DFT results

Calculations on tetragonal MnIr₂ intermetallic (I4/mmm) with r2SCAN meta-GGA yield a solar absorptance of a flat surface of 31 %, a visible light transmission (VLT) at 10 nm film thickness of 9 %, a quasi-static Q_LSPR (−ε_1/ε_2) at 633 nm of 0.01, a 633 nm reflectivity of 66 %, a mean imaginary relative permittivity ε″ due to interband transitions in the 800–2500 nm range of 64.2 and an average C_abs/V of a small sphere in water (λ = 700–1350 nm) of 2.9 μm² per μm³.